Simulation summary

We ran r²SCAN on Ti6RuSb2 (space group P-62m) and found that its distance between the nearest titanium and ruthenium atoms is 2.50 angstrom and its distance between the nearest titanium and antimony atoms is 2.83 angstrom. When tetragonal WPd12Zn3 (space group P4/mmm) is calculated with r²SCAN, the avg. Bader charge (W) is 1.20 e, the avg. Bader charge (Pd) is -0.24 e and the avg. Bader charge (Zn) is 0.55 e. We ran MACE-MPA-0 (machine-learned potential) on MnZnSn2O6 (space group R3) (remark: without LO-TO splitting) and found that its ω_max(Γ) is 578 cm^-1. When Mg2ZnO3 (space group P-3m1) is calculated with HSE06, the net magnetization is 0.0 μ_B/atom. When monoclinic Y6SbP2S3 (space group C2/m) is calculated with r²SCAN, the interband ε_2 at 0.5 eV is 46, the interband ε_2 at 0.75 eV is 13, the interband ε_2 at 1 eV is 4.9, the interband ε_2 at 1.25 eV is 2.8, the interband ε_2 at 1.5 eV is 2.0 and the interband ε_2 at 2 eV is 2.5. We ran r²SCAN on hexagonal CrN (space group P6_3/mmc) and found that its asymptotic Curie temperature is -1130 K. When trigonal Cs2NpF6 (space group P-3m1) is calculated with r²SCAN, the energy above the hull (EAH) is 0.0 meV atom⁻¹, the atomisation energy per atom is 4.84 eV per atom, the density ρ is 5.46 g cm⁻³ and the formation energy with SOC is -3.622 eV per atom. When tetragonal Ti5NbPd4 (space group P4/mmm) is calculated with r²SCAN, the d ln M/d ln V is 4.30 and the K is 148 GPa.